compound; symmetry; system; functional; theoretical band gap E_g [eV]
Hg0.257Mg0.743Te; F-43m; randomly mixed alloy; HSE06; 2.13
Mg2Al2Se4S; P-3m1; -; an optimally tuned hybrid with spin-orbit coupling; 3.03